{"formula": "TaN(100) [Fm3̄m] covered by Ho(0001) [P6₃/mmc], fit 2", "xc": "r²SCAN+rVV10", "work of separation per unit area [J/m2]": 2.99, "minimum distance across the interface d_min [Å]": 2.25, "CPD [eV]": 0.248}
{"formula": "Al₂Ir₃La", "sg": "P6/mmm, No. 191", "xc": "DFT (r2SCAN)", "G [GPa]": 90.3, "elastic modulus [GPa]": 232, "Poisson ratio (ν)": 0.28, "calculated density [g/cm^3]": 12.1, "bulk modulus B [GPa]": 178, "universal elastic anisotropy index": 0.11}
{"formula": "non-crystalline Si–Al–O (31.1 at.% Si, 2.7 at.% Al and 66.2 at.% O)", "xc": "r²SCAN+rVV10", "remark": "a learned potential made the glass; the cells have voids", "mass density (ρ) [g/cm^3]": 2.21}
{"formula": "C₅H₁₂GaN", "sg": "P2₁/c, No. 14", "xc": "r²SCAN+rVV10", "energy separation ΔE to the next valence band [eV]": 0.29}
{"formula": "PdCuSe", "sg": "C2/m, No. 12", "xc": "DFT (r2SCAN)", "calculated band gap Eg [eV]": 0.00}
{"formula": "VCs₃F₈", "sg": "P6₃mc, No. 186", "xc": "hybrid DFT (HSE06)", "calculated band gap Eg [eV]": 1.69}
{"formula": "Al₄GaPt₃Sr₂", "sg": "P4̄m2, No. 115", "xc": "DFT (r2SCAN)", "DOS at EF with SOC [per eV per atom]": 0.46}
{"formula": "CuPt₄La₂As₃", "sg": "P4̄m2, No. 115", "xc": "DFT (r2SCAN)", "electric field gradient Vzz at La [×10²¹ V/m²]": -2.53, "ηQ(La)": 0.51, "modulus of the lanthanum nuclear quadrupole coupling e²Qq/h [MHz]": 12.6, "frequency of the uppermost La NQR line [MHz]": 2.63, "electric field gradient Vzz at Cu [×10²¹ V/m²]": 2.44, "ηQ(Cu)": 0.00}